WMoN$_2$ (P-6, no. 174) / r2SCAN / volume of the unit cell: 130.9 Å³ / number of formula units Z: 3
PtNi$_3$Mg$_3$O$_8$ (R-3m, no. 166) / r²SCAN+U / volume of the unit cell (hexagonal axes): 450.9 Å³ / number of formula units Z: 3
BiAgRb$_2$ (Cmcm, no. 63) / r2SCAN / volume of the unit cell: 637.0 Å³ / number of atoms in the cell: 16
WAgO$_3$ (Pm-3m, no. 221) / PBE / volume of the unit cell (Z = 1): 61.24 Å³